{"compound": "Zr6MnAg", "space_group": "I4/mmm", "method": "r2SCAN meta-GGA", "shear modulus [GPa]": 35.4, "Young's modulus [GPa]": 94.3, "Poisson ratio": 0.33, "density [g/cm³]": 6.94, "hydrostatic bulk modulus [GPa]": 93.4, "universal anisotropy index": 1.3}
{"compound": "CuZnTi(PO4)3", "space_group": "R3c", "method": "r2SCAN meta-GGA", "shear modulus [GPa]": 57.5, "Young's modulus [GPa]": 152, "Poisson ratio": 0.32, "density [g/cm³]": 3.60, "hydrostatic bulk modulus [GPa]": 144, "universal anisotropy index": 0.25}
{"compound": "YScAgIn", "space_group": "F-43m", "method": "r2SCAN meta-GGA", "shear modulus [GPa]": 33.3, "Young's modulus [GPa]": 87.0, "Poisson ratio": 0.30, "density [g/cm³]": 6.33, "hydrostatic bulk modulus [GPa]": 74.0, "universal anisotropy index": 0.41}
{"compound": "TiNbMoSb2Te5", "space_group": "Cm", "method": "r²SCAN+rVV10", "shear modulus [GPa]": 69, "Young's modulus [GPa]": 167}
{"compound": "NaYbS2", "space_group": "R-3m", "method": "r2SCAN meta-GGA", "shear modulus [GPa]": 31.3, "Young's modulus [GPa]": 77.3, "Poisson ratio": 0.23, "density [g/cm³]": 4.91, "hydrostatic bulk modulus [GPa]": 47.2, "universal anisotropy index": 0.45}
{"compound": "LaRh3Cu2", "space_group": "P6/mmm", "method": "r2SCAN meta-GGA", "shear modulus [GPa]": 61.4, "Young's modulus [GPa]": 163, "Poisson ratio": 0.32, "density [g/cm³]": 9.63, "hydrostatic bulk modulus [GPa]": 154, "universal anisotropy index": 0.09}
{"compound": "LiLa2IrO6", "space_group": "P21/c", "method": "r2SCAN meta-GGA", "shear modulus [GPa]": 51.3, "Young's modulus [GPa]": 133, "Poisson ratio": 0.29, "density [g/cm³]": 7.72, "hydrostatic bulk modulus [GPa]": 102, "universal anisotropy index": 0.88}
{"compound": "SrFe2P2", "space_group": "I4/mmm", "method": "r2SCAN meta-GGA", "shear modulus [GPa]": 44.4, "Young's modulus [GPa]": 108, "Poisson ratio": 0.21, "density [g/cm³]": 4.90, "hydrostatic bulk modulus [GPa]": 60.7, "universal anisotropy index": 0.50}